DFT results

GdAl2 in Fd-3m was studied in r²SCAN, where its CIELAB lightness equals 80, its CIE 1976 a* coordinate equals 1, its CIELAB b* equals 1 and its CIE 1976 a,b chroma equals 2.